Calculated properties

## ferrous oxide (P-1, No. 2)
r²SCAN+U results
D_calc: 5.81 g cm⁻³
formation energy with respect to competing phases: 20 meV/atom
expt.: FeO (wüstite, Fm-3m): density 5.7 g/cm³

## ThYbLa2 (P4/mmm, No. 123)
DFT-r2SCAN results
D_calc: 8.21 g cm⁻³
formation energy with respect to competing phases: 67 meV/atom
cohesive energy: 3.90 eV atom⁻¹
Fermi-level density of states: 1.23 per eV per atom

## CsTi2Cl7 (P2/c)
DFT-PBE results
D_calc: 2.77 g cm⁻³
formation energy with respect to competing phases: 22 meV/atom
cohesive energy: 3.88 eV atom⁻¹

## TaRbS3 (Pna21, No. 33)
DFT-r2SCAN results
D_calc: 4.10 g cm⁻³
formation energy with respect to competing phases: -27 meV/atom
cohesive energy: 4.85 eV atom⁻¹

## RhOBr (Pmmn)
r²SCAN+D4 results
D_calc: 6.17 g cm⁻³
formation energy with respect to competing phases: 126 meV/atom

## Na2HfF6 (C2/c)
DFT-r2SCAN results
D_calc: 5.20 g cm⁻³
formation energy with respect to competing phases: 23 meV/atom
cohesive energy: 5.17 eV atom⁻¹

## titanium sesquioxide (P-4m2, No. 115)
DFT-PBE results
D_calc: 5.12 g cm⁻³
formation energy with respect to competing phases: 47 meV/atom
cohesive energy: 6.83 eV atom⁻¹
Fermi-level density of states: 0.24 per eV per atom
expt.: Ti2O3 (R-3c): cohesive energy 6.666 eV per atom; Ti2O3 (hexagonal, R-3c): density 4.6 g/cm³ (theoretical density)

## CdGa2Te4 (I-42m)
r²SCAN+rVV10 results
D_calc: 5.70 g cm⁻³
cohesive energy: 2.91 eV atom⁻¹
expt.: CdGa2Te4 (defect chalcopyrite, I-4): density 5.77 g/cm³

## Pt2SbTe2 (P63/mmc, No. 194)
r²SCAN+rVV10 results
D_calc: 10.98 g cm⁻³
formation energy with respect to competing phases: 31 meV/atom
cohesive energy: 4.42 eV atom⁻¹
Fermi-level density of states: 0.34 per eV per atom

## Ca4CdO5 (I4/m)
r²SCAN+rVV10 results
D_calc: 4.35 g cm⁻³
cohesive energy: 5.34 eV atom⁻¹

## Mn2Sc (P63/mmc, No. 194)
DFT-r2SCAN results
D_calc: 5.04 g cm⁻³
cohesive energy: 3.61 eV atom⁻¹

## Zr2IBr3 (P-6m2, No. 187)
r²SCAN+rVV10 results
D_calc: 5.77 g cm⁻³
formation energy with respect to competing phases: 28 meV/atom
cohesive energy: 4.35 eV atom⁻¹

## AsBr3Cl2 (P63/mmc, No. 194)
r²SCAN+D4 results
D_calc: 3.39 g cm⁻³
formation energy with respect to competing phases: 139 meV/atom

## InFeLi2O4 (Pm, No. 6)
DFT-r2SCAN results
D_calc: 4.37 g cm⁻³
cohesive energy: 4.57 eV atom⁻¹

## GaInHgSe2 (P3m1, No. 156)
r²SCAN+rVV10 results
D_calc: 6.36 g cm⁻³
formation energy with respect to competing phases: 72 meV/atom
cohesive energy: 2.83 eV atom⁻¹

## Ga2Ru2La (P4/mmm, No. 123)
DFT-r2SCAN results
D_calc: 8.48 g cm⁻³
Fermi-level density of states: 0.71 per eV per atom